Computed values

VTi3S4Te4 [No. 156], on the lattice of VSn3S4Te4
functional: PBEsol+DMFT
Sommerfeld coefficient γ: 23.30 mJ/(mol K²)

Mn2C [No. 194], on the lattice of Mn2N
functional: PBEsol+DMFT
Sommerfeld coefficient γ: 4.218 mJ/(mol K²)

WC-type ruthenium monoboride (RuB), -2% biaxial strain in the (10-10) plane
functional: PBEsol+DMFT
Sommerfeld coefficient γ: 1.382 mJ/(mol K²)

Fe5NiIr5Ga [No. 1]
functional: PBEsol+DMFT
remark: not the ground state
Sommerfeld coefficient γ: 125.6 mJ/(mol K²)

Co2AlSi [No. 123]
functional: PBEsol+DMFT
Sommerfeld coefficient γ: 21.844 mJ/(mol K²)

TiTaAl [P63/mmc]
functional: PBEsol+DMFT
Sommerfeld coefficient γ: 3.195 mJ/(mol K²)

Ti2Zr2O [No. 123], +1.6% biaxial strain in the (110) plane
functional: PBEsol+DMFT
Sommerfeld coefficient γ: 15.520 mJ/(mol K²)

alpha-MoB2 [P6/mmm]
functional: PBEsol+DMFT
Sommerfeld coefficient γ: 4.014 mJ/(mol K²)
expt.: MoB2 (phase not stated): Sommerfeld coefficient = 3.39 mJ/(mol K²)

PtNiGe2Si2 [R-3m], -1.2% uniaxial strain along [0001]
functional: PBEsol+DMFT
Sommerfeld coefficient γ: 4.746 mJ/(mol K²)

Cr5Co [No. 65], on the lattice of V5Co
functional: PBEsol+DMFT
Sommerfeld coefficient γ: 63.48 mJ/(mol K²)

HfNbC [No. 160]
functional: PBEsol+DMFT
Sommerfeld coefficient γ: 5.028 mJ/(mol K²)

Cr5Ir [P4/mmm]
functional: PBEsol+DMFT
Sommerfeld coefficient γ: 19.686 mJ/(mol K²)